First-principles data

compound  symmetry  observed  method  enthalpy of formation [eV per atom]
calcio-olivine (dicalcium silicate)  -  formation enthalpy = -546.2 kcal/mol (γ, 298 K)  PBE0  -3.2
Cs8K8Pb15RuCl48  P-1  -  r2SCAN+rVV10  -1.8
Ge2VO6  C2/c  -  r2SCAN+U  -2.0
HfSn3S7Te  P3m1  -  rev-vdW-DF2  -0.7
Li2SrPbSb2  P-3m1  -  SevenNet-l3i5 (machine-learned potential)  -0.6
Zn2InAsSe2  P3m1  -  r2SCAN+rVV10  -0.6
SrCuSBr  P4/nmm  -  PET-MAD-S 1.6+D3(BJ) (machine-learned potential)  -1.5
Eu2Re2O7  Ima2  -  DFT-r2SCAN  -2.4
Ag2CoF6  P42/mnm  -  DFT-r2SCAN  -1.7
CsAlSe2  Ama2  -  PET-OMAD-S (machine-learned potential)  -1.1
Pb2CdSnS4  P4mm  -  BEEF-vdW  -0.6
WTi2IrO8  Cmm2  -  DFT-PBEsol  -2.3